In2GeS4 (Pnma), holes / HSE06+SOC / highest power factor over relaxation time (300 K) 6.0 ×10¹⁰ W/(m K² s) / highest power factor over relaxation time (600 K) 14 ×10¹⁰ W/(m K² s) / highest power factor over relaxation time (900 K) 19 ×10¹⁰ W/(m K² s)